When hexagonal RhB is calculated with DFT (r2SCAN), the Fermi-level density of states is 0.13 per eV per atom.
When a native oxygen interstitial in monoclinic barium yttrium oxide Ba2Y2O5 [C2/m] is calculated with hybrid DFT (HSE06) (remark: further charges may be stable), the (0/−2) transition level above the valence band is 1.96 eV and the (0/−2) transition level below the conduction band is 2.39 eV.